Within r2SCAN, a (001)-oriented surface of Ag2S3 in C2/c, #15 is found to have a surface ionization potential of 5.58 eV.

Within HSE06, a (001)-oriented surface of Ba7B4S13 in C2/c, #15 (outermost layer half a plane of S, subsurface S, from the bulk band edges) is found to have a surface ionization potential of 5.89 eV.

Within WC, a (100)-oriented surface of MgTiO3 in P-1, #2 (10.0 Å thick film) is found to have a surface ionization potential of 5.49 eV.

A (111)-oriented surface of Cu2CdSiTeS3 in Cm, #8 (outermost layer Cu, subsurface S, from the bulk band edges) was studied in HSE06, where its surface ionization potential equals 5.81 eV.

A (11-20)-oriented surface of SnGe4SSe4 in R3m, #160 (5.9 Å thick film) was studied in PBEsol, where its surface ionization potential equals 4.72 eV.

Within HSE06, a (11-20)-oriented surface of NaRhS2 in P-3m1, #164 (9.0 Å thick film) is found to have a surface ionization potential of 5.25 eV.

Within r2SCAN+rVV10, a (10-1)-oriented surface of BaGa2As2 in P21/c, #14 (outermost layer Ga, subsurface BaGaAs2, from the bulk band edges) is found to have a surface ionization potential of 3.97 eV.

Within r2SCAN, a (11-20)-oriented surface of 3R-AgInO2 (outermost layer AgInO2, subsurface AgInO2, from the bulk band edges) is found to have a surface ionization potential of 5.14 eV.

A (0001)-oriented surface of SrRu2O6 in P63/mcm, #193 (outermost layer half a plane of Sr, subsurface 3 O, from the bulk band edges) was studied in r2SCAN, where its surface ionization potential equals 3.68 eV.

Within r2SCAN, a (010)-oriented surface of chalcocyanite (CuSO4) (outermost layer half a plane of O, subsurface half a plane of SO2, half a plane of O and Cu, from the bulk band edges) is found to have a surface ionization potential of 8.81 eV.

The (001) surface of InHBr in C2/m (17.9 Å film) was studied in PBEsol, where its surface ionization potential equals 5.12 eV.

Within HSE06, a (203)-oriented surface of K6Pb2O5 in P-1, #2 (outermost layer PbO, subsurface K12Pb2O8, from the bulk band edges) is found to have a surface ionization potential of 3.62 eV.

Within r2SCAN+rVV10, a (101)-oriented surface of BeSnSb2 in I-42d, #122 (outermost layer half a plane of Sb, subsurface Sn, from the bulk band edges) is found to have a surface ionization potential of 4.46 eV.

Within r2SCAN+rVV10, a (20-1)-oriented surface of C14H12Br2N2Pb in C2/c, #15 (outermost layer Br (out of HBr), subsurface H, H, H (out of HBr), PbC14N2H6, HBr, H, H, H, H, HBr and PbC14N2H6, from the bulk band edges) is found to have a surface ionization potential of 6.34 eV.

A (001)-oriented surface of Zn2Sn2SbAs3 in C2, #5 (outermost layer half a plane of Sb, subsurface Zn, from the bulk band edges) was studied in HSE06, where its surface ionization potential equals 4.66 eV.

Within HSE06, the (0001) surface of BaIn2P2 in P63/mmc (ending in In over P, from the bulk band edges) is found to have a surface ionization potential of 4.50 eV.

A (111)-oriented surface of Ag2CdSnSe3S in Cm, #8 (outermost layer Ag, subsurface Se, from the bulk band edges) was studied in HSE06, where its surface ionization potential equals 5.89 eV.

Within PBEsol, the (110) surface of PbS2 in Pa-3 (9.7 Å film) is found to have a surface ionization potential of 4.52 eV.

Within r2SCAN, a (001)-oriented surface of Sr2GaTaO6 in I4/m, #87 (outermost layer Sr2O2, subsurface GaTaO4, from the bulk band edges) is found to have a surface ionization potential of 4.28 eV.

Within HSE06, a (10-10)-oriented surface of NaNd3GeS7 in P63, #173 (outermost layer S, subsurface S and Nd, from the bulk band edges) (remark: 4f levels left out) is found to have a surface ionization potential of 6.45 eV.

Within HSE06, a (11-1)-oriented surface of CaMnSi2O6 in C2/c, #15 (outermost layer CaO, subsurface Si, from the bulk band edges) is found to have a surface ionization potential of 5.37 eV.

The (11-2) surface of La5Ta2O12 in C2/m was studied in r2SCAN, where its surface ionization potential equals 2.33 eV.

A (101)-oriented surface of BeCdSi2As4 in I-4, #82 (outermost layer Cd, subsurface As, from the bulk band edges) was studied in HSE06, where its surface ionization potential equals 5.19 eV.

Within r2SCAN, the (001) surface of Ba2WO5 in Pnma (ending in Ba over O, from the bulk band edges) is found to have a surface ionization potential of 3.97 eV.

Within HSE06, a (010)-oriented surface of Ga2AlAsTe3 in Cm, #8 (4.1 Å thick film) is found to have a surface ionization potential of 6.02 eV.

A (010)-oriented surface of BaCF in C2/m, #12 (6.5 Å thick film) was studied in HISS, where its surface ionization potential equals 5.16 eV.

Within r2SCAN+D3(BJ), a (100)-oriented surface of CsRbBr2F2 in I4mm, #107 (8.3 Å thick film) is found to have a surface ionization potential of 4.72 eV.

A (111)-oriented surface of Ba2OsH6 in Fm-3m, #225 (13.8 Å thick film) was studied in rVV10, where its surface ionization potential equals 2.73 eV.